* Ca5VP4 in Cm: r²SCAN total magnetic moment per formula unit 0.00 μB
* vanadium disulfide (VS2) in Cmcm: HSE06+D3(BJ) (remark: another spin order may be lower) total magnetic moment per formula unit 1.00 μB
* Ce9Ni26P12 in P-6m2: r²SCAN total magnetic moment per formula unit 1.58 μB
* Hf3GeN in Cmcm: r²SCAN total magnetic moment per formula unit 0.00 μB
* EuYGaSi3 in Pnma: PBE+U (remark: another spin order may be lower) total magnetic moment per formula unit 7.01 μB
* MgNiC2O6 in R-3: r²SCAN total magnetic moment per formula unit 2.0 μB
* Mo2Tc3Ag3Zn4 in P4/mmm: r²SCAN total magnetic moment per formula unit 0.00 μB
* CaSn5O11 in Cmcm: r²SCAN total magnetic moment per formula unit 0.00 μB